DFT (r2SCAN) run on Nb2Zr2CN3 in R-3m, rhombohedral finished: cell volume (hexagonal axes, 24 atoms) = 279.1 Å³, volume per atom = 11.63 Å³
mBEEF run on Zr6PtSi2 in P-62m finished: cell volume = 177.6 Å³, number of formula units Z = 1, volume per atom = 19.73 Å³
DFT (LDA) run on BN in Fmm2 finished: cell volume (8 atoms) = 69.95 Å³, volume per atom = 8.744 Å³
SevenNet-0 (machine-learned potential) run on LaVS4 in I41/a, tetragonal finished: unit cell volume (Z = 4) = 571.2 Å³